Mg4Pd5Bi (P4/mmm)
functional: r²SCAN
energy above hull: 35 meV/atom
cohesive energy: 3.56 eV/atom
states at Fermi level: 0.36 per eV per atom
unenhanced Sommerfeld coefficient: 8.4 mJ/(mol K²)
density: 8.28 g/cm³
formation energy with spin-orbit coupling: -0.581 eV/atom

tetragonal Ni2PtAl (P4/mmm)
functional: r²SCAN
energy above hull: 0.0 meV/atom
cohesive energy: 5.24 eV/atom
states at Fermi level: 0.45 per eV per atom
unenhanced Sommerfeld coefficient: 4.20 mJ/(mol K²)
density: 11.44 g/cm³
formation energy with spin-orbit coupling: -0.585 eV/atom

tetragonal La2Cu4ZnAl3 (P-4m2)
functional: r²SCAN
energy above hull: 57 meV/atom
cohesive energy: 3.92 eV/atom
states at Fermi level: 0.72 per eV per atom
unenhanced Sommerfeld coefficient: 17.0 mJ/(mol K²)
density: 6.05 g/cm³

tetragonal YCo4Sn4Ge2 (I-42m)
functional: r²SCAN
energy above hull: 90 meV/atom
cohesive energy: 4.15 eV/atom
states at Fermi level: 0.41 per eV per atom
unenhanced Sommerfeld coefficient: 10.8 mJ/(mol K²)
density: 8.21 g/cm³
formation energy with spin-orbit coupling: -0.163 eV/atom

orthorhombic Y2PtGe6 (Amm2)
functional: r²SCAN
energy above hull: 94 meV/atom
cohesive energy: 4.70 eV/atom
states at Fermi level: 0.23 per eV per atom
unenhanced Sommerfeld coefficient: 4.86 mJ/(mol K²)
density: 7.41 g/cm³
formation energy with spin-orbit coupling: -0.563 eV/atom

tetragonal Sr2Rh4InSb3 (P-4m2)
functional: r²SCAN
energy above hull: 0.0 meV/atom
cohesive energy: 4.30 eV/atom
states at Fermi level: 0.60 per eV per atom
unenhanced Sommerfeld coefficient: 14.1 mJ/(mol K²)
density: 8.05 g/cm³
formation energy with spin-orbit coupling: -0.754 eV/atom

orthorhombic Ca2FeIr2 (Immm)
functional: r²SCAN
energy above hull: 11 meV/atom
cohesive energy: 4.97 eV/atom
states at Fermi level: 0.83 per eV per atom
unenhanced Sommerfeld coefficient: 9.80 mJ/(mol K²)
density: 8.58 g/cm³
formation energy with spin-orbit coupling: -0.352 eV/atom

tetragonal FeAl (P4/mmm)
functional: r²SCAN
energy above hull: 45 meV/atom
cohesive energy: 4.33 eV/atom
states at Fermi level: 0.50 per eV per atom
unenhanced Sommerfeld coefficient: 2.36 mJ/(mol K²)
density: 5.45 g/cm³
measured: FeAl (Pm-3m): density = 5.56 g/cm³

orthorhombic MgRuPtSn (Pmmm)
functional: r²SCAN
energy above hull: 86 meV/atom
cohesive energy: 4.70 eV/atom
states at Fermi level: 0.31 per eV per atom
unenhanced Sommerfeld coefficient: 2.96 mJ/(mol K²)
density: 11.38 g/cm³
formation energy with spin-orbit coupling: -0.441 eV/atom

tetragonal PdPt12Sn3 (P4/mmm)
functional: r²SCAN
energy above hull: 28 meV/atom
cohesive energy: 5.41 eV/atom
states at Fermi level: 0.92 per eV per atom
unenhanced Sommerfeld coefficient: 34.7 mJ/(mol K²)
density: 18.16 g/cm³
formation energy with spin-orbit coupling: -0.254 eV/atom

tetragonal BaPdAuGe2 (P4/nmm)
functional: r²SCAN
energy above hull: 37 meV/atom
cohesive energy: 4.05 eV/atom
states at Fermi level: 0.51 per eV per atom
unenhanced Sommerfeld coefficient: 5.95 mJ/(mol K²)
density: 8.91 g/cm³
formation energy with spin-orbit coupling: -0.594 eV/atom

tetragonal La2RhGa7 (P-4m2)
functional: r²SCAN
energy above hull: 62 meV/atom
cohesive energy: 3.97 eV/atom
states at Fermi level: 0.35 per eV per atom
unenhanced Sommerfeld coefficient: 8.3 mJ/(mol K²)
density: 7.32 g/cm³

monoclinic HgP2 (C2/m)
functional: r2SCAN+rVV10
energy above hull: 28 meV/atom
cohesive energy: 2.58 eV/atom
states at Fermi level: 0.15 per eV per atom
unenhanced Sommerfeld coefficient: 1.05 mJ/(mol K²)
density: 6.86 g/cm³
formation energy with spin-orbit coupling: 0.016 eV/atom

orthorhombic Sr2SnN2 (Cmce)
functional: r²SCAN
energy above hull: 5 meV/atom
cohesive energy: 3.99 eV/atom
states at Fermi level: 0.05 per eV per atom
unenhanced Sommerfeld coefficient: 0.55 mJ/(mol K²)
density: 5.30 g/cm³
formation energy with spin-orbit coupling: -0.706 eV/atom

triclinic KPtS2O9 (P-1)
functional: r²SCAN
energy above hull: 20 meV/atom
cohesive energy: 4.19 eV/atom
states at Fermi level: 0.22 per eV per atom
unenhanced Sommerfeld coefficient: 6.8 mJ/(mol K²)
density: 4.19 g/cm³
formation energy with spin-orbit coupling: -1.270 eV/atom

orthorhombic CaCu5Ga2 (Immm)
functional: r²SCAN
energy above hull: 96 meV/atom
cohesive energy: 3.53 eV/atom
states at Fermi level: 0.39 per eV per atom
unenhanced Sommerfeld coefficient: 7.28 mJ/(mol K²)
density: 6.70 g/cm³

tetragonal LaSnSe (I4/mmm)
functional: r2SCAN+rVV10
energy above hull: 25 meV/atom
cohesive energy: 5.02 eV/atom
states at Fermi level: 0.47 per eV per atom
unenhanced Sommerfeld coefficient: 3.36 mJ/(mol K²)
density: 6.60 g/cm³
formation energy with spin-orbit coupling: -1.559 eV/atom

rhombohedral Sr2Ag2Zn15 (R-3m)
functional: r²SCAN
energy above hull: 35 meV/atom
cohesive energy: 1.84 eV/atom
states at Fermi level: 0.32 per eV per atom
unenhanced Sommerfeld coefficient: 14.4 mJ/(mol K²)
density: 7.11 g/cm³

orthorhombic Nb6Mo5Si (Immm)
functional: r²SCAN
energy above hull: 87 meV/atom
cohesive energy: 6.13 eV/atom
states at Fermi level: 0.56 per eV per atom
unenhanced Sommerfeld coefficient: 15.7 mJ/(mol K²)
density: 8.92 g/cm³

hexagonal ThPtAl (P-62m)
functional: r²SCAN
energy above hull: 0.0 meV/atom
cohesive energy: 6.23 eV/atom
states at Fermi level: 0.33 per eV per atom
unenhanced Sommerfeld coefficient: 2.31 mJ/(mol K²)
density: 11.76 g/cm³
formation energy with spin-orbit coupling: -1.168 eV/atom

orthorhombic LiLaGe2 (Pnma)
functional: r²SCAN
energy above hull: 0.0 meV/atom
cohesive energy: 4.10 eV/atom
states at Fermi level: 0.24 per eV per atom
unenhanced Sommerfeld coefficient: 2.28 mJ/(mol K²)
density: 5.58 g/cm³

hexagonal LaCrGe3 (P6_3/mmc)
functional: r²SCAN
energy above hull: 4 meV/atom
cohesive energy: 4.31 eV/atom
states at Fermi level: 0.27 per eV per atom
unenhanced Sommerfeld coefficient: 3.15 mJ/(mol K²)
density: 6.85 g/cm³

monoclinic Sr3Mg7Pt4 (C2/m)
functional: r²SCAN
energy above hull: 34 meV/atom
cohesive energy: 3.53 eV/atom
states at Fermi level: 0.43 per eV per atom
unenhanced Sommerfeld coefficient: 14.0 mJ/(mol K²)
density: 6.30 g/cm³
formation energy with spin-orbit coupling: -0.641 eV/atom

hexagonal CaCo2Ga9 (P6/mmm)
functional: r²SCAN
energy above hull: 14 meV/atom
cohesive energy: 3.37 eV/atom
states at Fermi level: 0.15 per eV per atom
unenhanced Sommerfeld coefficient: 4.2 mJ/(mol K²)
density: 6.51 g/cm³

cubic MoZn3 (Pm-3m)
functional: r²SCAN
energy above hull: 0.0 meV/atom
cohesive energy: 2.59 eV/atom
states at Fermi level: 0.21 per eV per atom
unenhanced Sommerfeld coefficient: 2.00 mJ/(mol K²)
density: 8.66 g/cm³

cubic HfCo4Au (F-43m)
functional: r²SCAN
energy above hull: 41 meV/atom
cohesive energy: 4.97 eV/atom
states at Fermi level: 1.03 per eV per atom
unenhanced Sommerfeld coefficient: 14.52 mJ/(mol K²)
density: 12.76 g/cm³
formation energy with spin-orbit coupling: -0.205 eV/atom

orthorhombic BaNiAl4 (Pmma)
functional: r²SCAN
energy above hull: 24 meV/atom
cohesive energy: 3.92 eV/atom
states at Fermi level: 0.30 per eV per atom
unenhanced Sommerfeld coefficient: 4.20 mJ/(mol K²)
density: 4.05 g/cm³

Y5Cu2Ag (I4/mcm)
functional: r²SCAN
energy above hull: 40 meV/atom
cohesive energy: 4.07 eV/atom
states at Fermi level: 0.96 per eV per atom
unenhanced Sommerfeld coefficient: 18.08 mJ/(mol K²)
density: 5.67 g/cm³

CaLa3P4 (Pm-3m)
functional: r2SCAN+rVV10
energy above hull: 109 meV/atom
cohesive energy: 5.21 eV/atom
states at Fermi level: 0.68 per eV per atom
unenhanced Sommerfeld coefficient: 12.88 mJ/(mol K²)
density: 4.46 g/cm³

cubic Nb4Fe2C (Fd-3m)
functional: r²SCAN
energy above hull: 33 meV/atom
cohesive energy: 6.33 eV/atom
states at Fermi level: 0.63 per eV per atom
unenhanced Sommerfeld coefficient: 10.36 mJ/(mol K²)
density: 8.09 g/cm³

orthorhombic Ti2PdPt5 (Pbam)
functional: r²SCAN
energy above hull: 4 meV/atom
cohesive energy: 6.12 eV/atom
states at Fermi level: 0.21 per eV per atom
unenhanced Sommerfeld coefficient: 3.92 mJ/(mol K²)
density: 16.28 g/cm³
formation energy with spin-orbit coupling: -0.869 eV/atom

hexagonal YRu3Si2 (P6/mmm)
functional: r²SCAN
energy above hull: 113 meV/atom
cohesive energy: 6.09 eV/atom
states at Fermi level: 0.59 per eV per atom
unenhanced Sommerfeld coefficient: 8.34 mJ/(mol K²)
density: 7.77 g/cm³